Simulation summary

LaScO3 [R-3c] | DFT (r2SCAN) | electrons per atom (filled shells, La 5d) 1.2 | band centre from the valence band top (filled shells, La 5d) -2.23 eV | electrons per atom (filled shells, La 4f) 0.2 | band centre from the valence band top (filled shells, La 4f) -1.40 eV | electrons per atom (filled shells, Sc 3d) 1.2 | band centre from the valence band top (filled shells, Sc 3d) -2.31 eV
VFeRuZn [F-43m] | DFT (r2SCAN) | electrons per atom (filled shells, Zn 3d) 9.9 | band centre from the Fermi level (filled shells, Zn 3d) -7.32 eV